First-principles data

GaHSnSr (P3m1, #156), under uniaxial strain of +3% in the [0001] direction by DFT-r2SCAN -> average transverse strain -0.357 %
ordered Ge<sub>0.25</sub>Si<sub>0.75</sub> (P3m1, #156), under uniaxial strain of -1% in the [0001] direction by DFT-r2SCAN -> average transverse strain 0.135 %
LaAl2Ge2 (P-3m1), +2% uniaxial strain along [0001] by DFT-PBEsol -> average transverse strain -0.748 %
wurtzite GaN (P63mc), -3% uniaxial strain along [0001] by DFT-PBEsol (remark: doubtful) -> average transverse strain 0.666 %
nickeline (nickel arsenide) (P6<sub>3</sub>/mmc, #194), under uniaxial strain of -1.5% in the [0001] direction by DFT-PBEsol -> average transverse strain 0.502 %
AlN<sub>3</sub>Sc<sub>2</sub> (I4/mmm, #139), under uniaxial strain of +3% in the [001] direction by DFT-PBEsol -> average transverse strain -0.690 %
NaInO2 (R-3m), +0.5% uniaxial strain along [0001] by DFT-PBEsol -> average transverse strain -0.074 %
rhombohedral aluminum carbide, under uniaxial strain of +1.6% in the [0001] direction by DFT-PBEsol -> average transverse strain -0.186 %
hexagonal gallium phosphide, under uniaxial strain of +0.5% in the [1-100] direction by DFT-PBEsol -> average transverse strain -0.103 %